Simulation summary

Mo2CaBa3O9 (C2, #5); r²SCAN+U; entropy of lattice vibrations at 50 K: 34 J/(mol K); entropy of lattice vibrations at 100 K: 114 J/(mol K); entropy of lattice vibrations at 200 K: 260 J/(mol K); entropy of lattice vibrations at 298 K: 374 J/(mol K); entropy of lattice vibrations at 600 K: 606 J/(mol K); entropy of lattice vibrations at 1000 K: 790 J/(mol K)